DFT results

Mn3IrN (space group Pm-3m) was studied in SevenNet-0 (machine-learned potential), where its cell volume V (5 atoms) equals 59.34 Å³ and its volume per atom equals 11.87 Å³. Ta5Sr2O9 (space group P4/mmm) was studied in r²SCAN, where its cell volume V equals 205.9 Å³, its number of formula units Z equals 1 and its volume per atom equals 12.87 Å³. GeSnO4 (space group F-43m) was studied in PBE+U, where its cell volume V (24 atoms) equals 605.0 Å³. LiC5 (space group Cmmm) was studied in r²SCAN, where its cell volume V (Z = 4) equals 199.0 Å³. Within HISS, ZnEuSi (space group P6_3/mmc) is found to have a cell volume V of 139.1 Å³ and a number of formula units Z of 2. InAg2AuSc4 (space group R-3m) was studied in BEEF-vdW, where its cell volume V (hexagonal axes, 24 atoms) equals 505.3 Å³. Ti3AlB4 (space group Pmmm) was studied in r²SCAN, where its cell volume V (Z = 1) equals 82.00 Å³. Within PET-OMat-S (machine-learned potential), PbCoMn (space group P6_3/mmc) is found to have a cell volume V (6 atoms) of 95.91 Å³. alpha-NaFeO2-type HfSrN2 (space group R-3m) was studied in r²SCAN, where its cell volume V (hexagonal axes, Z = 3) equals 171.2 Å³. Within PET-OMat-S (machine-learned potential), MnCuYGe2 (space group I-4m2) is found to have a cell volume V (Z = 2) of 173.8 Å³. Within r²SCAN, Ir3Zr2Mg2 (space group R-3m) is found to have a cell volume V (hexagonal axes) of 387.4 Å³, a number of atoms in the cell of 21 and a volume per atom of 18.45 Å³. MgFeCo2 (space group Fm-3m) was studied in r²SCAN, where its cell volume V equals 194.9 Å³, its number of atoms in the cell equals 16 and its volume per atom equals 12.18 Å³. Within PBE0, rutile CrO2 (space group P42/mnm) is found to have a cell volume V of 55.68 Å³, a number of atoms in the cell of 6 and a volume per atom of 9.280 Å³. Fe7Ta3O18 (space group P312) was studied in r²SCAN, where its cell volume V (Z = 1) equals 336.0 Å³. MoVZr (space group Imma) was studied in PBEsol, where its cell volume V equals 202.4 Å³, its number of formula units Z equals 4 and its volume per atom equals 16.87 Å³. Within r²SCAN, GaCa2Si (space group Amm2) is found to have a cell volume V of 200.3 Å³ and a number of formula units Z of 2. Within r²SCAN, AgNaSiF6 (space group P2_12_12_1) is found to have a cell volume V of 487.1 Å³, a number of atoms in the cell of 36 and a volume per atom of 13.53 Å³. Mo2S3Se (space group P3m1) was studied in PET-MAD-S 1.6+D3(BJ) (machine-learned potential), where its cell volume V equals 110.8 Å³ and its number of formula units Z equals 1. Within SG4, NbW4 (space group I4/m) is found to have a cell volume V (10 atoms) of 160.4 Å³. CaLiC2N (space group Cm) was studied in PBEsol, where its cell volume V (20 atoms) equals 245.0 Å³. BaMgAs2 (space group P-6m2) was studied in PET-OMAD-S (machine-learned potential), where its cell volume V equals 109.1 Å³, its number of atoms in the cell equals 4 and its volume per atom equals 27.27 Å³. Within r²SCAN, V3Nb3O13 (space group Cm) is found to have a cell volume V (Z = 2) of 484.1 Å³ and a volume per atom of 12.74 Å³. BaPbHf2O6 (space group Pm) was studied in PBEsol, where its cell volume V (Z = 1) equals 142.1 Å³. Zn2Au2La (space group I4/mmm) was studied in HISS+SOC, where its cell volume V equals 210.1 Å³ and its number of formula units Z equals 2. Fe3NaO5 (space group Pnnm) was studied in r2SCAN+U, where its cell volume V (Z = 4) equals 389.9 Å³ and its volume per atom equals 10.83 Å³. GaN was studied in optB88-vdW, where its cell volume V equals 47.64 Å³ and its number of formula units Z equals 2. Within r²SCAN, NH5VSe2O7 (space group P2_1/m) is found to have a cell volume V of 330.9 Å³ and a number of formula units Z of 2. Within rigid-ion Morse (force field), ZnCa2O3 (space group P-3m1) is found to have a cell volume V (6 atoms) of 72.31 Å³. Mg4NaSb3 (space group R-3m) was studied in PBEsol, where its cell volume V (hexagonal axes, Z = 3) equals 666.2 Å³. Within r²SCAN, Mn2Ni9Ir (space group P4/mmm) is found to have a cell volume V of 136.7 Å³ and a number of atoms in the cell of 12. ScGe (space group Cmcm) was studied in TM, where its cell volume V equals 149.4 Å³ and its number of formula units Z equals 4. Within PBEsol, Mn2MoSi (space group C2/m) is found to have a cell volume V (8 atoms) of 93.92 Å³.